First-principles data

[DFT-r2SCAN] NbTi₃ [No. 139]: formation energy = 0.09 eV/atom
[DFT-r2SCAN] Au₄Ca₃Ga₂In₂ [No. 164]: Fermi-level density of states = 0.46 per eV per atom
[r²SCAN+rVV10] Im-3m W(100) on top of I-4m2 KGa₃(112) (remark: this method failed a lab check: work of separation): work of separation W_sep = 3.11 J/m2
[GFN1-xTB (tight binding)] BN [No. 42]: lowest ω_opt(Γ) (< 0 if imaginary) = 635.2 cm-1